Simulation summary

Compound & Space group & Method & Result \\
\hline
intermetallic Sc$_{5}$Al & P$\bar{6}$m2 & r²SCAN & unit cell volume (Z = 1) 138.2 Å³; volume per atom 23.03 Å³ \\
intermetallic Ti$_{6}$PtGa & Pm$\bar{3}$ & r²SCAN & unit cell volume (Z = 1) 128.1 Å³ \\
AlC$_{2}$Hf$_{4}$P & P$\bar{6}$m2 & r²SCAN & unit cell volume (8 atoms) 127.0 Å³ \\
F$_{6}$LiNaSi & P321 & r²SCAN & unit cell volume (27 atoms) 298.6 Å³ \\
α-cristobalite silica & P4$_{1}$2$_{1}$2 & Tersoff (force field) & unit cell volume 183.7 Å³; number of formula units Z 4; volume per atom 15.31 Å³ \\
magnesium mercury telluride Mg$_{4}$HgTe$_{5}$ & R3m & GGA-PBEsol & unit cell volume (hexagonal axes, 30 atoms) 1008 Å³ \\
Al$_{3}$Au$_{2}$HfPtTi$_{2}$ & Amm2 & TM & unit cell volume (18 atoms) 301.3 Å³; volume per atom 16.74 Å³ \\
Mg3ZnTi2O8 & R-3m & rigid-ion Morse (force field) & unit cell volume (hexagonal axes, 42 atoms) 450.5 Å³ \\
NaGaSeTe & P4mm & r²SCAN & unit cell volume (Z = 1) 98.48 Å³; volume per atom 24.62 Å³ \\
Pt$_{3}$S$_{2}$Se$_{4}$ & P$\bar{3}$m1 & rVV10 & unit cell volume (Z = 1) 187.7 Å³; volume per atom 20.86 Å³ \\
InNZr$_{2}$ MAX phase & - & r²SCAN & unit cell volume 139.8 Å³; number of atoms in the cell 8 \\
LaYS$_{3}$ (lanthanum yttrium sulfide) & P2$_{1}$/m & r²SCAN & unit cell volume (Z = 8) 957.6 Å³ \\
In3GaTe4 & Pm & PET-MAD-S 1.6+D3(BJ) (machine-learned potential) & unit cell volume (8 atoms) 271.1 Å³; volume per atom 33.88 Å³ \\
cobalt nickel arsenide CoNiAs$_{2}$ & P$\bar{3}$m1 & PET-OMat-S (machine-learned potential) & unit cell volume (4 atoms) 56.19 Å³ \\
Al$_{2}$BGa$_{3}$In$_{4}$Sb$_{10}$ & C2 & PET-OMat-S (machine-learned potential) & unit cell volume 1244 Å³; number of formula units Z 2 \\
C$_{2}$PbSeTi$_{4}$ & P$\bar{6}$m2 & PET-MAD-S 1.6 (machine-learned potential) & unit cell volume 116.6 Å³; number of formula units Z 1 \\